- LaCuAlSi2 (lanthanum copper aluminum silicide) (I-4m2), neutral antisite La on the Al sublattice (La_Al), relative to the pure elements, supercell of 25 atoms: SG4 (remark: doubtful: it includes the strain energy of another functional's geometry) formation energy E_f 1.55 eV
- ZnCN2(110) with a hexagonal CdS(11-20) overlayer: r²SCAN+rVV10 work of separation 0.548 J m⁻², shortest nearest-neighbor distance across the interface 2.32 Å, interface dipole Δ -0.0528 eV
- BaCaCrF7 (P2/c): r²SCAN+U average Ba Bader charge 1.76 e, average Ca Bader charge 1.70 e, average Cr Bader charge 2.04 e, average F Bader charge -0.79 e
- La-Fe-Co compound La8FeCo2 (C2/m): r2SCAN meta-GGA calculated Eg 0.00 eV
- Cs2KNaTe2 (cesium potassium sodium telluride) (Ibam): HSE06 hybrid DFT calculated Eg 2.88 eV
- A-site-ordered perovskite SrCu3Fe4O12, (100) surface plane, outermost layer 4 O, subsurface 4 Fe and, on the other side, outermost layer SrCu3O4, subsurface 4 O: r2SCAN meta-GGA average surface energy 1.21 J m⁻², mean direction-averaged surface stress (tensile positive) 0.9 N/m
- orthopyroxene MgGeO3, antisite Mg on the Ge sublattice (Mg_Ge), on the 8c site with fractional coordinates (0.19, 0.03, 0.84): r²SCAN with HSE06 band edges no-phonon line energy for hole trapping by the defect in charge state -2 2.84 eV
- monoclinic NiP2, absolute temperature 300 K: r2SCAN meta-GGA median heat-carrier MFP 120 nm, median phonon group velocity (heat-carrying modes) 4.0 km/s, κ-weighted median phonon relaxation time 26 ps
- SrRhO3 (strontium rhodium oxide) (Cmcm): r2SCAN meta-GGA reflectance (λ = 450 nm) 30 %, reflectance (λ = 550 nm) 27 %, reflectance (λ = 633 nm) 27 %, reflectance (λ = 650 nm) 27 %
- CsVO3 (cesium vanadium oxide) (Pbcm), absolute temperature 300 K: r2SCAN meta-GGA upper cut-off frequency enclosing 90% of the integrated spectral thermal conductivity κ(ω) 789 cm^-1
- Ag-In compound Ag8In (I4/mmm): r2SCAN meta-GGA shear modulus 27.6 GPa, elastic modulus 75.8 GPa, ν 0.37, ρ_calc 10.2 g/cm³, inverse volume compressibility 98.9 GPa, elastic anisotropy (universal index) 1.6
- Tl3Y2NpS6 (thallium yttrium neptunium sulfide) (C2/m): r²SCAN+rVV10 shifted to the HSE06 gap n(0) 2.58, clamped-ion dielectric permittivity ε(∞) 6.66, n at 589 nm 2.82, birefringence Δn at long wavelengths 0.022, Δn at 589 nm 0.127, lowest photon energy with direct absorption coefficient α_dir ≥ 1 μm⁻¹ 2.44 eV